First-principles data

1. TlFeBr4 [Pnna]: r²SCAN+U+rVV10 me*[100] 11 m_e, effective electron mass in the c direction 14 m_e
2. CaGdAgS3 [C2/m, monoclinic]: DFT-r2SCAN electron effective mass me* along the b direction 0.34 m_e, effective electron mass in the c direction 0.37 m_e, me* (⊥ bc) 1.3 m_e
3. MnRhSnO6 [P42nm]: r²SCAN+U electron mass m* in the basal (ab) plane 5.3 m_e, effective electron mass in the c direction 11 m_e
4. Na2GeOSe2 [Cmc2_1, orthorhombic]: DFT-r2SCAN me*[100] 0.32 m_e, effective electron mass in the c direction 0.38 m_e, electron effective mass me* along the b direction 0.46 m_e
5. K6Ti2O7 [P2_1/c, monoclinic]: DFT-r2SCAN electron eff. mass (24° off the (100) normal) 0.58 m_e, electron effective mass me* along the b direction 0.59 m_e, me* (4° from [10−1]) 0.67 m_e
6. AuPS4 [P-1, triclinic]: r²SCAN+rVV10 electron effective mass me* at 43° from c 0.43 m_e, effective electron mass at 40° to the ab-plane normal 1.0 m_e, effective electron mass along a direction 39° from [010] 7.2 m_e
7. BaMnF4 [Cmc2_1, orthorhombic]: r²SCAN+U electron effective mass me* along the b direction 0.55 m_e, effective electron mass in the c direction 0.56 m_e, me*[100] 0.61 m_e
8. C18H16O4S2 [P-1]: r²SCAN+rVV10 effective electron mass at 6° to the a direction 8.3 m_e, me* (13° from [011]) 10 m_e
9. CaZnHf2N4 [Cmcm]: DFT-r2SCAN me*[100] 0.29 m_e, electron effective mass me* along the b direction 0.95 m_e, effective electron mass in the c direction 2.0 m_e
10. La2AuS4 [P2_1/c, monoclinic]: DFT-r2SCAN effective electron mass at 9° to the a direction 0.61 m_e, electron effective mass me* along the b direction 1.2 m_e, effective electron mass at 9° to the ab-plane normal 3.6 m_e
11. KAgScBr6 [C2, monoclinic]: r²SCAN+rVV10 electron effective mass me* along the b direction 2.5 m_e, electron effective mass me* at 2° from c 12 m_e
12. K(F2)2(HF2) [C2/m, monoclinic]: DFT-r2SCAN me*[100] 2.1 m_e, electron effective mass me* along the b direction 8.9 m_e, effective electron mass along c* 33 m_e
13. InGa3N4 [Cm, monoclinic]: DFT-r2SCAN electron eff. mass (3° off the (100) normal) 0.14 m_e, electron effective mass me* along the b direction 0.15 m_e, electron effective mass me* at 3° from c 0.15 m_e
14. FrMoF6 [Immm]: r²SCAN+U electron effective mass me* along the b direction 39 m_e, me*[100] 44 m_e
15. CsRb2LiO2 [Pnnm, orthorhombic]: r²SCAN+rVV10 me*[100] 0.39 m_e, effective electron mass in the c direction 0.40 m_e, electron effective mass me* along the b direction 0.42 m_e
16. Mg3(AsO4)2 [P21/c]: DFT-r2SCAN effective electron mass at 12° to the a direction 0.44 m_e, effective electron mass at 12° to the ab-plane normal 0.47 m_e, electron effective mass me* along the b direction 0.50 m_e
17. K2F13 [P-1]: DFT-r2SCAN effective electron mass at 14° to the a direction 22 m_e, electron effective mass at 16° from the normal to the ac plane 45 m_e
18. Pb13O10Br6 [C2/c, monoclinic]: DFT-r2SCAN effective electron mass at 16° to the a direction 0.44 m_e, electron effective mass me* along the b direction 0.48 m_e, effective electron mass at 16° to the ab-plane normal 0.61 m_e
19. ScPSe2S2 [P-1]: r²SCAN+rVV10 effective electron mass at 11° to the a direction 0.62 m_e, electron effective mass at 7° from the normal to the ac plane 0.94 m_e, effective electron mass at 10° to the ab-plane normal 7.1 m_e
20. Fe(SeO3)F [P2_1/c, monoclinic]: r²SCAN+U effective electron mass at 35° to the a direction 24 m_e
21. C11H11NO6 [P-1, triclinic]: r²SCAN+rVV10 me* (11° from [101]) 4.6 m_e, me* (21° from [1−10]) 13 m_e, me* (22° from [110]) 22 m_e
22. Cu3FeCmTi3O12 [R-3, rhombohedral]: r²SCAN+U electron mass m* in the basal (ab) plane 1.4 m_e, effective electron mass in the c direction 1.8 m_e
23. CdGaF5·7H2O [P-1, triclinic]: r²SCAN+rVV10 effective electron mass at 19° to the ab-plane normal 0.51 m_e, me* (17° from [11−1]) 0.52 m_e, me* (16° from [1−10]) 0.53 m_e
24. Rb2KScBr6 [P2_1/c, monoclinic]: r²SCAN+rVV10 effective electron mass at 12° to the ab-plane normal 7.1 m_e, electron effective mass me* along the b direction 8.3 m_e, effective electron mass at 12° to the a direction 12 m_e
25. Na2SrPbBr6 [R3, rhombohedral]: r²SCAN+rVV10 electron mass m* in the basal (ab) plane 1.0 m_e, effective electron mass in the c direction 2.4 m_e
26. K5CuO2(CO3) [Aem2, orthorhombic]: DFT-r2SCAN me*[100] 0.90 m_e, effective electron mass in the c direction 1.7 m_e, electron effective mass me* along the b direction 2.8 m_e
27. α-BaCr2O7: DFT-r2SCAN electron eff. mass (5° off the (100) normal) 7.2 m_e, electron effective mass me* along the b direction 11 m_e, electron effective mass me* at 5° from c 13 m_e
28. BiFe2Cl8 [C2/m]: r²SCAN+U+rVV10 electron effective mass me* at 10° from c 3.2 m_e, electron effective mass me* along the b direction 10 m_e, electron eff. mass (10° off the (100) normal) 27 m_e
29. Ba3CrNp2O9 [P-3m1, trigonal]: DFT-r2SCAN electron mass m* in the basal (ab) plane 12 m_e, effective electron mass in the c direction 26 m_e
30. Rb2Ga3 [I4/mmm, tetragonal]: DFT-r2SCAN electron mass m* in the basal (ab) plane 0.23 m_e, effective electron mass in the c direction 0.34 m_e
31. RbC2AsO6 [C2/c, monoclinic]: DFT-r2SCAN electron effective mass me* at 14° from c 2.5 m_e, electron effective mass me* along the b direction 20 m_e, electron eff. mass (14° off the (100) normal) 22 m_e
32. KAlGe2O6 [C2/c, monoclinic]: DFT-r2SCAN electron effective mass me* at 6° from c 0.38 m_e, electron eff. mass (6° off the (100) normal) 0.50 m_e, electron effective mass me* along the b direction 0.51 m_e